We ran r²SCAN+rVV10 on Sr$_{2}$PdAs$_{2}$ (No. 12) and found that its bulk modulus B is 58 GPa.

When Mg2RuO4 (P4122) is calculated with DFT-r2SCAN, the Mg RMS displacement per axis at 298 K is 0.071 Å, the Ru RMS displacement per axis at 298 K is 0.055 Å and the O RMS displacement per axis at 298 K is 0.072 Å.

We ran PET-OMat-S (machine-learned potential) on Mo$_{2}$WMn$_{6}$Si$_{3}$ (No. 12) and found that its bulk modulus B is 261 GPa.

We ran DFT-r2SCAN on CaBiRuO$_{6}$ (No. 163) and found that its electron band mass is 1.50 mₑ.

When Fe$_{2}$Ni$_{8}$In (No. 12) is calculated with DFT-r2SCAN, the electronic DOS at the Fermi energy is 0.67 per eV per atom.

When SrO$_{2}$ (No. 71) is calculated with DFT-r2SCAN, the electron band mass is 0.69 mₑ.

When p-type conduction in GeSi$_{2}$O$_{6}$ (No. 15) is calculated with r²SCAN + SOC, the Seebeck coefficient at room temperature and a carrier concentration of 1e+18 cm⁻³ is 641 μV/K, the Seebeck coefficient at room temperature and a carrier concentration of 1e+19 cm⁻³ is 443 μV/K, the Seebeck coefficient at room temperature and a carrier concentration of 1e+20 cm⁻³ is 252 μV/K and the Seebeck coefficient at room temperature and a carrier concentration of 1e+21 cm⁻³ is 104 μV/K.

We ran DFT-r2SCAN on a neutral cadmium vacancy defect (Vac$_{Cd}$) in LaAgCdP$_{2}$ (No. 156) (45-atom supercell, elemental reference states) and found that its energy of formation is 2.24 eV.